First-principles data

r2SCAN gives Ir2CuGa (space group Fm-3m) a volume of 13.3 Å³/atom.
r2SCAN gives CaZn4 (space group I4/mmm) a volume of 17.7 Å³/atom.